First-principles data

compound	symmetry	system	method	theoretical band gap [eV]
Zn$_{5}$S$_{4}$Te	R3m, rhombohedral	at 4.5 GPa	M06	1.82
YSc$_{2}$AlN$_{4}$	C2/m, monoclinic	-1% biaxial strain in the (010) plane	DFT (PBEsol)	0.17
BaPdHfSe$_{3}$	Cmcm, orthorhombic	-	HSE06 hybrid DFT	0.48
Ca2MnO3	P-3m1	-	HSE06 hybrid DFT	4.30
La$_{2}$PdCuGe$_{2}$	P-6m2, hexagonal	+0.8% uniaxial strain along [1-100]	MS-PBEl	0.00
LuPdAs	P-62m	-	HSE06 hybrid DFT	0.00
AlB5N6	P3m1	+2.25% biaxial strain in the (0001) plane	DFT (PBEsol)	3.56
K$_{5}$H$_{4}$F	R-3m, rhombohedral	-	mTASK	8.91
Cu$_{2}$CdSiTeS$_{3}$	Cm, monoclinic	-	HSE06 hybrid DFT	1.71
Ga$_{2}$GeSb	I-42d, tetragonal	-	HSE06 hybrid DFT	0.00
C$_{6}$H$_{14}$ClNO$_{6}$	P2$_{1}$, monoclinic	-	r2SCAN+rVV10	5.83
Ti$_{2}$Pt$_{9}$Au	P4/mmm, tetragonal	-	r2SCAN meta-GGA	0.00